Simulation summary

We ran DFT-r2SCAN on NbPd9In2 in P4/mmm and found that its volume-normalized absorption cross section of a small nanosphere in water (400–700 nm) is 12 μm²/μm³ and its volume-normalized absorption cross section of a small nanosphere in water (700–1350 nm) is 2.7 μm²/μm³.
We ran DFT-r2SCAN on InAg4Y in F-43m and found that its modulus of rigidity (G) is 40.2 GPa, its tensile modulus is 105 GPa, its Poisson ratio (ν) is 0.31, its calculated density is 8.79 g cm⁻³, its bulk modulus is 92.0 GPa and its universal anisotropy factor A_U is 0.21.
We ran HSE06 with spin–orbit coupling on holes in Ti2La2O7 in C2/m and found that its Seebeck coefficient at 600 K and a carrier concentration of 1e+18 cm⁻³ is 788 μV K⁻¹, its Seebeck coefficient at 600 K and a carrier concentration of 1e+19 cm⁻³ is 590 μV K⁻¹, its Seebeck coefficient at 600 K and a carrier concentration of 1e+20 cm⁻³ is 393 μV K⁻¹ and its Seebeck coefficient at 600 K and a carrier concentration of 1e+21 cm⁻³ is 204 μV K⁻¹.
We ran DFT-r2SCAN on the (10-12) surface of LiCaNi2Ge2 in P-3m1 (no spin) and found that its surface energy γ is 1.21 J/m².
When BiCeSr2O6 in P21/c is calculated with DFT-r2SCAN, the volume-normalized absorption cross section of a small nanosphere in water (400–700 nm) is 10 μm²/μm³ and the volume-normalized absorption cross section of a small nanosphere in water (700–1350 nm) is 2.0 μm²/μm³.
When Al2Ba in C2/m is calculated with DFT-r2SCAN, the average imaginary part of the interband relative permittivity (800–2500 nm) is 19.
We ran DFT-r2SCAN on Ba2Au2In in Immm and found that its average volume per atom is 30.9 Å³/atom.
We ran v2-sregTM on Fe2TlTe3 in Cmcm and found that its net magnetization is 0.73 μB per atom.